Simulation summary

Task: estimate the r²SCAN result for rutile titania.
Answer: volume of the conventional unit cell 62.40 Å³ and number of formula units Z 2

Q: What does HSE give for Ba2IrC6 (Fm-3m)?
A: The cell volume is 488.8 Å³, the number of atoms in the cell is 36 and the volume per atom is 13.58 Å³.

Task: estimate the GGA-PBEsol result for YGa2AlO6 (R3).
Answer: volume of the unit cell (hexagonal axes, Z = 3) 313.3 Å³

Task: estimate the GGA-PBE result for Cs$_3$EuBr$_3$Cl$_2$ (Pc, no. 7).
Answer: cell volume V 952.7 Å³, number of atoms in the cell 18 and volume per atom 52.93 Å³

Q: What does MACE-MPA-0 (machine-learned potential) give for BaCa$_2$Sn$_4$ (Immm, no. 71)?
A: The unit-cell volume (14 atoms) is 460.4 Å³ and the volume per atom is 32.89 Å³.

Task: estimate the r²SCAN result for Mn$_2$FeGa (Cmcm, no. 63).
Answer: volume of the conventional unit cell (16 atoms) 211.4 Å³

Q: What does HSE give for AgScS2 (R-3m)?
A: The cell volume (hexagonal axes) is 234.8 Å³ and the number of atoms in the cell is 12.

Q: What does r²SCAN give for BaTl$_4$ (C2/m, no. 12)?
A: The cell volume V is 646.8 Å³ and the number of atoms in the cell is 20.

Q: What does r2SCAN+rVV10 give for SrCaZr$_2$O$_6$ (Pmc2$_1$, no. 26)?
A: The unit cell volume is 265.9 Å³ and the number of atoms in the cell is 20.

Task: estimate the SevenNet-0 (machine-learned potential) result for MgAg (P3m1, no. 156).
Answer: unit cell volume 233.3 Å³ and number of formula units Z 6

Task: estimate the HSE result for LaNi$_5$Al$_2$ (I4/mmm, no. 139).
Answer: cell volume V (16 atoms) 217.8 Å³

Q: What does r2SCAN+rVV10 give for PtSi$_2$P$_4$ (Pca2$_1$, no. 29)?
A: The cell volume V is 521.9 Å³ and the number of formula units Z is 4.

Task: estimate the GGA-PBEsol result for La$_2$AgCd$_3$ (P-6m2, no. 187).
Answer: volume of the conventional unit cell (6 atoms) 147.4 Å³

Task: estimate the r²SCAN result for Ti$_5$Hg$_3$ (P4/mmm, no. 123).
Answer: volume of the unit cell 145.6 Å³, number of atoms in the cell 8 and volume per atom 18.20 Å³

Q: What does r²SCAN give for Sr$_2$CuO$_2$Cl (R-3m, no. 166)?
A: The unit-cell volume (hexagonal axes) is 382.7 Å³ and the number of atoms in the cell is 18.

Q: What does PBE+D3(BJ) give for Cu$_2$SbBr (P3m1, no. 156)?
A: The volume of the unit cell is 279.9 Å³, the number of formula units Z is 3 and the volume per atom is 23.33 Å³.

Q: What does GGA-PBEsol give for β-CuCNS (P6$_3$mc, no. 186)?
A: The unit-cell volume (Z = 2) is 133.2 Å³.

Q: What does r2SCAN+rVV10 give for Tl$_2$BaSn$_2$Se$_4$ (C2/m, no. 12)?
A: The conventional cell volume (Z = 2) is 561.2 Å³.

Q: What does GGA-PBEsol give for NaLu2NbO6 (P21/c)?
A: The unit cell volume (Z = 2) is 245.6 Å³ and the volume per atom is 12.28 Å³.

Q: What does r2SCAN+U+rVV10 give for Fe(SO4)F (C2/c)?
A: The unit cell volume is 337.7 Å³, the number of formula units Z is 4 and the volume per atom is 12.06 Å³.

Task: estimate the MACE-MPA-0 (machine-learned potential) result for NbSiAs (P4/nmm).
Answer: unit cell volume 98.64 Å³ and number of formula units Z 2

Task: estimate the r2SCAN+rVV10 result for Cr$_2$CuAs$_2$ (Immm, no. 71).
Answer: cell volume V 2459 Å³ and number of formula units Z 32

Task: estimate the SCAN result for Nb$_2$VMn (Fm-3m, no. 225).
Answer: cell volume V (16 atoms) 238.0 Å³

Task: estimate the GGA-PBE result for F6InSc (R-3).
Answer: conventional cell volume (hexagonal axes) 413.3 Å³ and number of atoms in the cell 24